First-principles data

lutetium pyrogermanate (space group P$\bar{1}$, triclinic), Co-on-Lu substitution (CoLu), 2i site at (0.23, 0.45, 0.24)
functional: r2SCAN with HSE06 band edges
remark: further charges may be stable
free-to-bound emission linewidth at 300 K (electron capture in charge state 0): 0.66 eV

Na$_2$BeB$_2$O$_5$ (space group C2/c, monoclinic), vacancy on the O sublattice (VO), Wyckoff position 8f (0.16, 0.33, 0.66)
functional: r2SCAN with HSE06 band edges
remark: further charges may be stable
emission bandwidth at 300 K for hole capture by a center of charge 0: 1.01 eV

Ba$_2$Al$_2$O$_5$ (space group Imma, orthorhombic), O self-interstitial (O$_{\mathrm{i}}$)
functional: r2SCAN with HSE06 band edges
remark: further charges may be stable; The perfect crystal gains by a distortion that a defect or a carrier set off in another calculation, so it is probably unstable at 0 K, and these numbers are for the undistorted form
free-to-bound emission linewidth at 300 K (electron capture in charge state -1): 0.77 eV

Mg$_3$Nb$_2$O$_8$ (space group Cmce, orthorhombic), N-on-O substitution (NO), Wyckoff position 8f (0, 0.0, 0.24)
functional: r2SCAN with HSE06 band edges
free-to-bound emission linewidth at 300 K (electron capture in charge state 0): 0.70 eV

rubidium cadmium chloride (space group Pnma, orthorhombic), Tm-on-Cd substitution (TmCd)
functional: r2SCAN+rVV10 with HSE06 band edges
remark: further charges may be stable
emission bandwidth at 300 K for hole capture by a center of charge 0: 0.63 eV

chalcopyrite beryllium silicon nitride (space group I$\bar{4}$2d, tetragonal), vanadium-on-Be substitution
functional: r2SCAN with HSE06 band edges
free-to-bound emission linewidth at 300 K (electron capture in charge state +2): 0.64 eV

GaVO4 (space group Cmcm), Si on Ga's site
functional: r2SCAN with HSE06 band edges
remark: further charges may be stable
emission bandwidth at 300 K for hole capture by a center of charge 0: 0.59 eV

BeGeN2 (space group Pna21), Sb on Ge's site
functional: r2SCAN with HSE06 band edges
remark: further charges may be stable
emission bandwidth at 300 K for hole capture by a center of charge -1: 0.72 eV

lead bromide iodide (space group Pnma, orthorhombic), Pb self-interstitial (Pb$_{\mathrm{i}}$)
functional: r2SCAN+rVV10 with HSE06 band edges
remark: further charges may be stable
emission bandwidth at 300 K for hole capture by a center of charge 0: 0.36 eV

Sr2TiO(PO4)2 (space group Cc), interstitial Ti
functional: r2SCAN with HSE06 band edges
remark: further charges may be stable
emission bandwidth at 300 K for hole capture by a center of charge +3: 0.71 eV

Sr2TeF2 (space group I4/mmm), interstitial F
functional: r2SCAN with HSE06 band edges
free-to-bound emission linewidth at 300 K (electron capture in charge state 0): 0.56 eV

Y2Hf2O5Se2 (space group I4/mmm), Se vacancy
functional: r2SCAN with HSE06 band edges
remark: further charges may be stable
free-to-bound emission linewidth at 300 K (electron capture in charge state +2): 0.46 eV

wurtz-stannite Ag$_2$CdSiS$_4$, F-on-S substitution (FS), Wyckoff position 2a (0, 0.39, 0.87)
functional: r2SCAN with HSE06 band edges
emission bandwidth at 300 K for hole capture by a center of charge -1: 0.31 eV

lanthanum aluminate (space group Cmcm, orthorhombic), Mg-on-La substitution (MgLa), Wyck. 8e, frac. coords [0.33, 0, 0]
functional: r2SCAN with HSE06 band edges
free-to-bound emission linewidth at 300 K (electron capture in charge state 0): 0.71 eV

M'-YTaO4 (space group P2/c), Cl on O's site, site 4g at 0.25 0.08 0.6
functional: r2SCAN with HSE06 band edges
emission bandwidth at 300 K for hole capture by a center of charge 0: 0.61 eV

Sr$_3$Al$_3$Ge$_2$SbO$_{14}$ (space group P321, trigonal), Mg-on-Al substitution (MgAl)
functional: r2SCAN with HSE06 band edges
remark: further charges may be stable
free-to-bound emission linewidth at 300 K (electron capture in charge state 0): 0.71 eV

CdBe$_2$Se$_3$ (space group Fdd2, orthorhombic), vacancy on the Be sublattice (VBe), Wyckoff position 8a (0, 0, 0.5)
functional: r2SCAN with HSE06 band edges
remark: further charges may be stable
free-to-bound emission linewidth at 300 K (electron capture in charge state -1): 0.39 eV

hexagonal gallium(III) sulfide (space group P6$_1$, hexagonal), S-on-Ga antisite (SGa), Wyckoff position 6a (0.02, 0.36, 0.66)
functional: r2SCAN with HSE06 band edges
free-to-bound emission linewidth at 300 K (electron capture in charge state 0): 0.45 eV

cristobalite-type boron phosphate (space group I$\bar{4}$, tetragonal), H interstitial defect (H$_{\mathrm{i}}$)
functional: r2SCAN with HSE06 band edges
emission bandwidth at 300 K for hole capture by a center of charge -1: 1.11 eV

2H-WS2 (space group P63/mmc), interstitial C
functional: r2SCAN+rVV10 with HSE06 band edges
free-to-bound emission linewidth at 300 K (electron capture in charge state 0): 0.39 eV

CaSnO3 (space group R-3), O vacancy
functional: r2SCAN with HSE06 band edges
remark: further charges may be stable
emission bandwidth at 300 K for hole capture by a center of charge +1: 0.67 eV

α-Ga2O3 (space group R-3c), interstitial O
functional: DD-RSH-CAM
free-to-bound emission linewidth at 300 K (electron capture in charge state +1): 1.03 eV

GeAt$_4$O$_{12}$ (space group P$\bar{1}$, triclinic), N-on-O substitution (NO), 2i site at (0.19, 0.04, 0.19)
functional: r2SCAN with HSE06 band edges
remark: further charges may be stable
free-to-bound emission linewidth at 300 K (electron capture in charge state 0): 0.64 eV

SrCu$_2$O$_4$ (space group I4$_1$/a, tetragonal), vacancy on the O sublattice (VO)
functional: r2SCAN with HSE06 band edges
remark: further charges may be stable
emission bandwidth at 300 K for hole capture by a center of charge 0: 0.30 eV

half-Heusler ZrRhSb, vacancy on the Zr sublattice (VZr)
functional: r2SCAN with HSE06 band edges
emission bandwidth at 300 K for hole capture by a center of charge -4: 0.19 eV

calcite-type scandium borate, Mg-on-Sc substitution (MgSc)
functional: r2SCAN with HSE06 band edges
remark: further charges may be stable
free-to-bound emission linewidth at 300 K (electron capture in charge state 0): 0.84 eV